## Rh2Y5Ge [I4/mcm]
r2SCAN meta-GGA results
unit cell volume (Z = 4): 769.6 Å³

## Zn6Ti2Sc [P6/mmm]
PET-OMat-S (machine-learned potential) results
unit cell volume: 144.4 Å³
number of atoms in the cell: 9